1. PdPtFe2 (I4/mmm): WC (remark: another spin order may be lower) total magnetic moment 6.64 μB/formula unit